According to r²SCAN and r²SCAN+rVV10, Ba2ZnAs2 (space group #72) has a highest polar longitudinal frequency of 200 cm-1.